When beta-lithium arsenate is calculated with PET-MAD-S 1.6 (machine-learned potential), the volume of the unit cell (16 atoms) is 165.3 Å³. We ran r2SCAN+rVV10 on Tl2Cd3Te4 [No. 164] and found that its unit cell volume is 610.6 Å³ and its number of atoms in the cell is 18.